formula, symmetry, method, magnitude of the spin contribution to the protactinium magnetic moment in the presence of SOC [μ_B]
Rb2SrPaSe4, P2/m, r²SCAN+rVV10, 0.90